Simulation summary

YP5 (P21/m) was studied in AFQMC on cohesion (with the RPA's size correction), where its E_coh (AFQMC) equals 4.31 eV/atom and its correlation fraction of the cohesive energy (E_coh^corr/E_coh) equals 50 %.